Formula  Space group  Theory  Remark  Result
TiIrRu2Si4  #6  DFT (PBEsol)  -  volume of the unit cell (8 atoms) 107.9 Å³
TaMo2  #139  PET-MAD-S 1.6 (machine-learned potential)  -  volume of the unit cell (Z = 2) 98.55 Å³; volume per atom 16.42 Å³
GeO  #19  DFT (r2SCAN)  -  volume of the unit cell 248.3 Å³; number of formula units Z 8
In4NSb3  #121  PET-OMAD-S (machine-learned potential)  -  volume of the unit cell (Z = 2) 455.0 Å³
Cs2PtH2  #139  PET-OMat-S (machine-learned potential)  -  volume of the unit cell (10 atoms) 279.3 Å³
C2I4O2Pt2  #15  DFT (LDA)  doubtful: it relaxed to a cell whose proportions differ from the given one's by over 8%  volume of the unit cell (Z = 4) 953.6 Å³; volume per atom 23.84 Å³
CsRbMgCdSb2  #25  DFT (r2SCAN)  -  volume of the unit cell (6 atoms) 214.5 Å³
Cs2Cu3HfF12  R-3m  DFT (r2SCAN)  -  volume of the unit cell (hexagonal axes, Z = 3) 905.0 Å³
Sr3Ir(CN)3  #176  DFT (r2SCAN)  -  volume of the unit cell (Z = 2) 370.2 Å³; volume per atom 18.51 Å³
BaPb  #63  DFT (PBE)  -  volume of the unit cell (8 atoms) 339.8 Å³; volume per atom 42.48 Å³
VSe2  #166  r²SCAN+D3(BJ)  -  volume of the unit cell (hexagonal axes, 9 atoms) 186.9 Å³; volume per atom 20.77 Å³
Rb2Al2Se3S  #1  DFT (r2SCAN)  -  volume of the unit cell 249.6 Å³; number of formula units Z 1
Zr2Se2S  #12  r²SCAN+rVV10  -  volume of the unit cell (20 atoms) 438.6 Å³; volume per atom 21.93 Å³
W3Fe  #166  DFT (PBE)  -  volume of the unit cell (hexagonal axes) 180.3 Å³; number of formula units Z 3; volume per atom 15.02 Å³
FeCoSi2  P21/m  DFT (r2SCAN)  -  volume of the unit cell (8 atoms) 93.52 Å³; volume per atom 11.69 Å³
BeZnCdS2Se  #4  DFT (PBEsol)  -  volume of the unit cell (12 atoms) 236.9 Å³